DFT results

formula; space group; system; method; remark; energy of formation [eV]
monoclinic Sc2In3AlN6; Pm; V_N (q = 0) (next to 1 Al, 3 In and 2 Sc), 24 atoms per supercell, pure elements as reference; WC; doubtful: it includes the strain energy of another functional's geometry; 2.95